First-principles data

1. tetragonal Ag₉Al₂Sn in P4/mmm: r²SCAN λ at the reflectance dip 420 nm, R_min at the reflectivity dip 56 %
2. monoclinic KSnFI₂ in P2₁/m, (001) biaxial strain, ε = -3%: SevenNet-l3i5+D3(BJ) (machine-learned potential) total energy per atom referenced to zero strain 3.569 meV per atom, mean in-plane stress σ∥ (positive = tensile) -0.580 GPa